According to r2SCAN, Ba2PtIn2 [C2/m] has a B0 of 33 GPa.
According to r2SCAN, Ga7Al4As11 [P3m1] has a B0 of 74 GPa.
According to r2SCAN, Rb2B2Se7 [C2/c] has a B0 of 15 GPa.
At the r2SCAN level, ScPd4Au4 [I4/mmm] shows a B0 of 161 GPa.
According to r2SCAN, LaNi4Ru [Cmmm] has a B0 of 142 GPa.
At the r2SCAN level, YAg3S3 [R-3] shows a B0 of 72 GPa.
At the r2SCAN level, Zn3Ta2O8 [C2/c] shows a B0 of 133 GPa.
At the HSE06 level, HfZrMn2Fe2P4 [C222] shows a B0 of 236 GPa.
At the r2SCAN level, HfNi2Pd [P4/mmm] shows a B0 of 197 GPa.
At the PET-OMat-S (machine-learned potential) level, Sc5Co4Pd [P4/mmm] shows a B0 of 111 GPa.
According to r2SCAN, BaFeN2 [C2/c] has a B0 of 68 GPa.
According to r2SCAN, InNb2O6 [C2/m] has a B0 of 86 GPa.
According to PET-OMAD-S (machine-learned potential), RbKAuP [P21/m] has a B0 of 21 GPa.
At the SevenNet-0 (machine-learned potential) level, Ti4ZnInN2 [P-6m2] shows a B0 of 129 GPa.
According to MACE-MPA-0 (machine-learned potential), K5AgO2Te [P4/mmm] has a B0 of 23 GPa.
At the r2SCAN level, Nb3V8Pt [R3m] shows a B0 of 200 GPa.
According to r2SCAN, rock salt TiN [Fm-3m] has a B0 of 298 GPa. In the lab, it shows a bulk modulus of 277 GPa.
At the PET-OMat-S (machine-learned potential) level, Ti2RhN [R-3m] shows a B0 of 204 GPa.
According to r²SCAN+rVV10, AgIn24As7Se48 [P1] has a B0 of 27 GPa.
At the r2SCAN level, SrPtN [P42/mmc] shows a B0 of 108 GPa.
According to r2SCAN, MgSc2F8 [C2/m] has a B0 of 85 GPa.
At the r2SCAN level, MnCo5Ga4 [P4/mmm] shows a B0 of 177 GPa.
At the r2SCAN level, KCu2VS4 [Ama2] shows a B0 of 26 GPa.
At the r2SCAN level, Y4PtSe2S [P2/m] shows a B0 of 75 GPa.
At the r2SCAN level, Ca2Cu2Al [C2/c] shows a B0 of 53 GPa.
At the r2SCAN level, Li2CuGaAl2Ge6N12 [Pc] shows a B0 of 173 GPa.
According to r2SCAN, La2RhAg [P21/m] has a B0 of 52 GPa.
At the r2SCAN level, HfZrPd4Ga2 [P-6m2] shows a B0 of 164 GPa.
At the r2SCAN level, Hf2TiPd [P4/mmm] shows a B0 of 127 GPa.
At the PET-OMAD-S (machine-learned potential) level, CaMgPd2Ge2 [P-3m1] shows a B0 of 81 GPa.
At the r²SCAN+U level, Fe4O3F5 [Cmcm] shows a B0 of 147 GPa.
At the r2SCAN level, Sc6Ru5Cu [Immm] shows a B0 of 141 GPa.